First-principles data

La2Zn2O5 (space group Pnma) was studied in HSE06, where its computed minimum vertical gap between the valence and conduction bands equals 3.40 eV and its computed E_g (with SOC) equals 3.40 eV.

Sr2Zn2O2TeSe (space group P3m1) was studied in HSE06, where its computed minimum vertical gap between the valence and conduction bands equals 1.94 eV, its computed E_g (with SOC) equals 1.63 eV and its computed smallest same-k valence-to-conduction gap with SOC equals 1.63 eV.

Within HSE06, Ca3Pm2UAs6 (space group C2/m) (remark: 4f levels left out) is found to have a computed minimum vertical gap between the valence and conduction bands of 1.13 eV, a computed E_g (with SOC) of 1.02 eV and a computed smallest same-k valence-to-conduction gap with SOC of 1.03 eV.

Within HSE06, LiSr3MoO6 (space group C2/c) is found to have a computed minimum vertical gap between the valence and conduction bands of 1.54 eV.